Computed values

* rhombohedral NiO3Sn (R3c): r²SCAN+U spontaneous electric polarisation (P_s) 82.5 μC/cm², ferroelectric switching barrier (upper bound) 213 meV per atom, upper bound to the double-well depth of the polar distortion 213 meV per atom, upper limit of the intrinsic coercive field 51.7 MV/cm, total-energy difference E(nonpolar reference) − E(polar) 213 meV per atom
* monoclinic CaO7V5 (P2_1/c): r²SCAN+U spontaneous electric polarisation (P_s) 0.0 μC/cm²